Simulation summary

Crystal & Theory & Result \\
\hline
RuO$_2$(100) [P4$_2$/mnm]/CuScO$_2$(10$\bar{1}$0) [P6$_3$/mmc] interface & r²SCAN+rVV10 & minimum interfacial distance 1.83 Å; interface dipole (ID) 0.897 eV \\
GeO$_2$(10$\bar{1}$1) [P3$_1$21]/Ba$_4$Sb$_2$O(001) [I4/mmm] interface & r²SCAN+rVV10 & minimum interfacial distance 2.16 Å \\
Bi(0001) [R$\bar{3}$m]/MgAl$_2$O$_4$(111) [Fd$\bar{3}$m] interface & r²SCAN+rVV10 & minimum interfacial distance 2.21 Å; interface dipole (ID) 2.23 eV \\
Al(111) [Fm$\bar{3}$m]/Na$_2$PtO$_2$(011) [Immm] interface & r²SCAN+rVV10 & minimum interfacial distance 1.84 Å; interface dipole (ID) 2.21 eV \\
Fd-3m MgAl2O4(100) on Cmc21 SrBi2Ta2O9(100) & r²SCAN+rVV10 & minimum interfacial distance 1.89 Å \\
PdCoO$_2$(01$\bar{1}$2) [R$\bar{3}$m]/MgGeP$_2$(101) [I$\bar{4}$2d] interface & r²SCAN+rVV10 & minimum interfacial distance 2.00 Å; interface dipole (ID) 0.54 eV \\
Fm-3m ThN(111) on R-3m Al4C3(0001) & r²SCAN+rVV10 & minimum interfacial distance 2.74 Å; interface dipole (ID) 0.80 eV \\
Fm-3m CoSi2(111) on P63/m Ti3Se4(10-10) & r²SCAN+rVV10 & minimum interfacial distance 2.46 Å; V$_{CPD}$ 1.58 eV \\